Computed values

HSE06 gives Ag1 Al1 Mo3 Ru3 in Pmm2, #25 a conventional cell volume (Z = 1) of 117.3 Å³.
SevenNet-0 (machine-learned potential) gives BaSrAu2Si4P6 in Pm a conventional cell volume of 333.6 Å³, a number of formula units Z of 1 and a volume per atom of 23.83 Å³.
r2SCAN predicts that niobium oxide trifluoride (NbOF3) in P2_12_12_1, #19 has a conventional cell volume (Z = 4) of 266.0 Å³.
AM05 predicts that Hf1 In1 Pd2 in Fm-3m, #225 has a conventional cell volume (Z = 4) of 274.1 Å³.